Calculated properties

As2 Cs1 Mn1 V1 (space group Cccm) by r²SCAN+rVV10 -> net magnetization 0.00 Bohr magnetons per atom
Lu1 Te2 Tl1 (space group R-3m) by r²SCAN+rVV10 -> net magnetization 0.00 Bohr magnetons per atom
Sc3Nb2Si4 (space group P21/c) by r²SCAN -> net magnetization 0.00 Bohr magnetons per atom
L12 LaPd3 (space group Pm-3m) by r²SCAN+rVV10 -> net magnetization 0.00 Bohr magnetons per atom